Simulation summary

crystal, symmetry, functional, remark, result
ZrTi3S8, R-3m, vdW-DF2, -, "volume of the conventional unit cell (hexagonal axes, 36 atoms) 798.5 Å³; volume per atom 22.18 Å³"
FePtNi6, P4/mmm, GGA-PBEsol, -, unit cell volume (Z = 1) 89.05 Å³
Na2CuGaF7, Imma, r²SCAN, -, volume of the unit cell 542.5 Å³; number of atoms in the cell 44
K6OPo2, P-3m1, MS-B86bl, -, unit-cell volume 336.1 Å³; number of formula units Z 1
In2SnTe4, I422, r2SCAN+rVV10, -, unit cell volume (14 atoms) 467.7 Å³; volume per atom 33.41 Å³
MgCuO2, P4mm, DFT-LDA, doubtful, unit cell volume 39.49 Å³; number of atoms in the cell 4
Zr5Hg, P4/mmm, MS-PBEl, -, unit cell volume 135.6 Å³; number of formula units Z 1
MgCr2TaO6, R3, CHGNet 0.3.0 (machine-learned potential), -, volume of the conventional unit cell (hexagonal axes) 338.5 Å³; number of formula units Z 3
Y9In3O2, P-3m1, r²SCAN, -, cell volume (Z = 1) 336.4 Å³
CuNi8F24, P1, r²SCAN, -, cell volume V 367.6 Å³; number of formula units Z 1
PbSiGe2, P3m1, MACE-MPA-0 (machine-learned potential), -, volume of the unit cell (Z = 2) 213.1 Å³
Ni8RuPt2, P-1, r²SCAN, -, cell volume V (11 atoms) 130.6 Å³; volume per atom 11.87 Å³
Ac(OH)2Br, P21/m, r²SCAN, -, cell volume 185.8 Å³; number of formula units Z 2
LaCu3Ga4O12, Im-3, r2SCAN+U, -, unit cell volume 397.6 Å³; number of atoms in the cell 40; volume per atom 9.940 Å³
Ba2IrO3, Immm, HSEsol, -, unit cell volume (12 atoms) 201.3 Å³
Pd3PtGe2Si2, Pm, GGA-PBE, -, conventional cell volume 127.3 Å³; number of formula units Z 1; volume per atom 15.92 Å³
W3Mo2, Fmmm, SevenNet-l3i5 (machine-learned potential), -, unit cell volume 321.5 Å³; number of formula units Z 4
AgZnGaS3, Cm, r2SCAN+rVV10, -, volume of the unit cell 247.3 Å³; number of formula units Z 2
CsSnH, P21/m, PET-OMat-S (machine-learned potential), -, cell volume 211.6 Å³; number of formula units Z 2
Ba2CoO4, Pnma, r2SCAN+U, -, unit cell volume (Z = 4) 470.7 Å³
rock salt LiF, -, DFT-LDA, -, unit cell volume (Z = 4) 59.43 Å³
IrP4, Immm, PBE+D3(BJ), -, cell volume (Z = 2) 148.9 Å³
perovskite YTiO3, Pnma, GGA-PBE, -, conventional cell volume 233.5 Å³; number of atoms in the cell 20
SrPd5Sb3, Cmcm, r²SCAN, -, unit cell volume (36 atoms) 765.4 Å³; volume per atom 21.26 Å³
PbCl2-type ThS2, Pnma, rVV10, -, unit cell volume 278.3 Å³; number of atoms in the cell 12; volume per atom 23.19 Å³
Au4Sn2BiSb, F222, GGA-PBEsol, -, cell volume V (Z = 4) 741.2 Å³
H2ZnSO5, P-1, PBEsol+D3(BJ), -, volume of the unit cell (Z = 2) 166.2 Å³; volume per atom 9.232 Å³
TiNb2Ru3, P4/mmm, r²SCAN, -, unit cell volume 91.74 Å³; number of atoms in the cell 6; volume per atom 15.29 Å³
MgNiGa, I4mm, DFT-LDA, -, cell volume V (Z = 2) 83.14 Å³
LuAl2GaN4, Cmmm, revTPSS, -, cell volume 156.7 Å³; number of formula units Z 2
CdFeI4, I-4, r2SCAN+U+rVV10, -, cell volume (Z = 2) 469.7 Å³
SrMg2Y, P4/mmm, r²SCAN, -, volume of the conventional unit cell 127.8 Å³; number of formula units Z 1